First-principles data

defect chalcopyrite manganese selenogallate by r2SCAN shifted to the HSE06 gap -> long-wavelength refractive index 2.51, electronic dielectric constant 6.31, n(589 nm) 2.70, Δn (long-wavelength limit) 0.011, birefringence value (Δn) at λ = 589 nm 0.009, lowest photon energy with direct absorption coefficient α_dir ≥ 1 μm⁻¹ 2.77 eV
Na2GeSe3 [P21/c] by r2SCAN+rVV10 shifted to the HSE06 gap -> long-wavelength refractive index 2.29, electronic dielectric constant 5.26, n(589 nm) 2.46, Δn (long-wavelength limit) 0.087, birefringence value (Δn) at λ = 589 nm 0.085, lowest photon energy with direct absorption coefficient α_dir ≥ 1 μm⁻¹ 2.77 eV
KTlGa2Cl8 [R-3, No. 148] by r2SCAN+rVV10 shifted to the HSE06 gap -> long-wavelength refractive index 1.73, electronic dielectric constant 2.98, n(589 nm) 1.75, Δn (long-wavelength limit) 0.008, birefringence value (Δn) at λ = 589 nm 0.008, Abbe no. 39
K2ThBr8 [C2/m, No. 12] by r2SCAN+rVV10 shifted to the HSE06 gap -> long-wavelength refractive index 1.85, electronic dielectric constant 3.41, n(589 nm) 1.94, Δn (long-wavelength limit) 0.455, birefringence value (Δn) at λ = 589 nm 0.603, lowest photon energy with direct absorption coefficient α_dir ≥ 1 μm⁻¹ 3.67 eV
KIF6 (potassium hexafluoroiodate(V)) [R-3, No. 148] by r2SCAN shifted to the HSE06 gap+SOC -> long-wavelength refractive index 1.68, electronic dielectric constant 2.83, n(589 nm) 1.72, Δn (long-wavelength limit) 0.025, birefringence value (Δn) at λ = 589 nm 0.019, Abbe no. 23
InNbB2O6 [Pmn21, No. 31] by r2SCAN shifted to the HSE06 gap -> long-wavelength refractive index 1.99, electronic dielectric constant 3.96, n(589 nm) 2.07, Δn (long-wavelength limit) 0.087, birefringence value (Δn) at λ = 589 nm 0.130, Abbe no. 16
LaGd3V4O16 [C222, No. 21] by r2SCAN shifted to the HSE06 gap -> long-wavelength refractive index 2.04, electronic dielectric constant 4.15, n(589 nm) 2.09, Δn (long-wavelength limit) 0.162, birefringence value (Δn) at λ = 589 nm 0.176, Abbe no. 28
Fr2NaIrF6 [Fm-3m, No. 225] by r2SCAN shifted to the HSE06 gap -> long-wavelength refractive index 1.62, electronic dielectric constant 2.63, n(589 nm) 1.63, Abbe no. 75, lowest photon energy with direct absorption coefficient α_dir ≥ 1 μm⁻¹ 4.85 eV, calculated absorption onset relative to the band gap 0.43 eV
BaMg5Sb4 [P-3m1, No. 164] by r2SCAN+rVV10 shifted to the HSE06 gap -> long-wavelength refractive index 3.19, electronic dielectric constant 10.2, n(589 nm) 4.00, Δn (long-wavelength limit) 0.126, birefringence value (Δn) at λ = 589 nm 0.339, lowest photon energy with direct absorption coefficient α_dir ≥ 1 μm⁻¹ 1.79 eV
MgMnO2 [P21/m, No. 11] by r2SCAN+U shifted to the HSE06 gap -> long-wavelength refractive index 1.89, electronic dielectric constant 3.58, n(589 nm) 1.93, Δn (long-wavelength limit) 0.021, birefringence value (Δn) at λ = 589 nm 0.024, Abbe no. 37
CsBaRhF6 [F-43m, No. 216] by r2SCAN shifted to the HSE06 gap -> long-wavelength refractive index 1.61, electronic dielectric constant 2.60, n(589 nm) 1.63, Abbe no. 65, lowest photon energy with direct absorption coefficient α_dir ≥ 1 μm⁻¹ 4.99 eV, calculated absorption onset relative to the band gap 0.35 eV
C4H12N2O13Si6 [C2/c, No. 15] by r2SCAN+rVV10 shifted to the HSE06 gap -> long-wavelength refractive index 1.55, electronic dielectric constant 2.40, n(589 nm) 1.56, Δn (long-wavelength limit) 0.020, birefringence value (Δn) at λ = 589 nm 0.021, Abbe no. 82
Sr3In2Cl8 [C2/m] by r2SCAN+rVV10 shifted to the HSE06 gap -> long-wavelength refractive index 1.73, electronic dielectric constant 3.00, n(589 nm) 1.78, Δn (long-wavelength limit) 0.008, birefringence value (Δn) at λ = 589 nm 0.008, Abbe no. 23
C14H10CdN12S2 [C2/c] by r2SCAN+rVV10 shifted to the HSE06 gap -> long-wavelength refractive index 1.81, electronic dielectric constant 3.29, n(589 nm) 1.87, Δn (long-wavelength limit) 0.371, birefringence value (Δn) at λ = 589 nm 0.407, Abbe no. 22
LiBaUN3 [P21/m, No. 11] by r2SCAN shifted to the HSE06 gap -> long-wavelength refractive index 2.47, electronic dielectric constant 6.08, n(589 nm) 2.63, Δn (long-wavelength limit) 0.270, birefringence value (Δn) at λ = 589 nm 0.294, lowest photon energy with direct absorption coefficient α_dir ≥ 1 μm⁻¹ 2.70 eV
olivine-type lithium magnesium orthophosphate by r2SCAN shifted to the HSE06 gap -> long-wavelength refractive index 1.60, electronic dielectric constant 2.56, n(589 nm) 1.61, Δn (long-wavelength limit) 0.023, birefringence value (Δn) at λ = 589 nm 0.023, Abbe no. 89